[GGA-PBEsol] BaIn3 (Pm-3m, cubic): DOS near EF (about ±0.2 eV) = 0.622 states/eV per atom, G_VRH = 23.26 GPa, VRH Young's modulus = 57.58 GPa, elastic modulus C11 = 61.73 GPa, elastic modulus C12 = 24.05 GPa, elastic modulus C44 = 26.78 GPa
[r²SCAN] ZrTiZnIn (P4mm, tetragonal): saturation magnetization = 0.19 T, spin polarization at the Fermi level = -28 %
[r²SCAN with HSE06's shift] non-crystalline Hf–Sr–Y–O (28.4 at.% Hf, 3.5 at.% Sr, 3.2 at.% Y and 65 at.% O) (remark: a learned potential made the glass): theoretical optical band gap (Tauc) = 5.58 eV, refractive index at 633 nm = 2.011
[r²SCAN+rVV10] Fddd TiSi2(111) on Fm-3m MnSe(100) (remark: this method failed a lab check: work of separation): ideal work of separation (W_sep) = 0.62 J m⁻²
[AK13] CaAl2C2 (P-3m1): hole conductivity effective mass (directional harmonic mean) = 0.534 m₀
[r²SCAN with HSE06 band edges] CdBeS2 (I-42d): p-type Fermi-level pinning energy relative to the valence band maximum = -0.12 eV, n-type doping limit below the CBM = 0.41 eV
[r²SCAN+rVV10] monolayer tungsten disulfide contacted by lead(100): rigid work of separation = 0.346 J m⁻², height of the monolayer above the substrate surface = 3.319 Å, contact work function = 3.977 eV, E_vac(with sheet) − E_vac(without sheet) = 0.338 eV
[GW (G0W0 from r²SCAN)] ordered CdSe0.5S0.5 (P3m1, trigonal): theoretical band-gap energy = 2.01 eV
[HSE] bulk 2H-tungsten disulfide, diffusion of interstitial helium, neutral: 2D migration barrier in the (0 0 1) plane = 0.87 eV
[PET-OMat-S (machine-learned potential)] Al6PAs2Sb3 (P3m1, trigonal), +0.75% biaxial strain in the (0001) plane: energy relative to the unstrained structure = 1.173 meV atom⁻¹, avg. in-plane stress (+ = tension) = 0.944 GPa
[r²SCAN] Tb2Co2I (P63/mmc): bulk modulus B0 = 60 GPa
[r²SCAN+rVV10] Na2Cu2NpTe4 (P-1, triclinic): net magnetization = 0.00 μ_B/atom
[HSE06 + spin-orbit coupling] CdBeSe2 (I-42d, tetragonal), conduction electrons: thermopower at 600 K for a doping level of 1e+18 cm⁻³ = -370 μV/K, thermopower at 600 K for a doping level of 1e+19 cm⁻³ = -184 μV/K, thermopower at 600 K for a doping level of 1e+20 cm⁻³ = -59 μV/K
[r²SCAN+rVV10] NH4(C2HO4)(C2H2O4)·2H2O (P-1, triclinic): conduction-band effective mass = 6.30 m₀
[HSE] Rh4Pd2In2C (P4/mmm, tetragonal): theoretical band-gap energy = 0.00 eV
[GGA-PBEsol] TiNb2 (I4/mmm, tetragonal), (001) surface plane, 9.6 Å film: DOS near EF (about ±0.2 eV) = 1.079 states/eV per atom